Simulation summary

MgRh3(SO4)6 (space group #146)
functional: DFT-r2SCAN
states at the Fermi level: 0.30 per eV per atom

amorphous Ga0.8Al0.2O1.5 on 4H-SiC
functional: r2SCAN with hybrid band edges
remark: a learned potential made the glass; this method failed a lab check: barrier for electrons
electron barrier: -0.84 eV